Calculated properties

Task: estimate the DFT (r2SCAN) result for Ca$_3$Ce$_2$HfN$_6$ (calcium cerium hafnium nitride) (C2/m, no. 12).
Answer: NN Hf–N separation 2.26 angstrom, NN Ce–N separation 2.40 angstrom and NN Ca–N separation 2.50 angstrom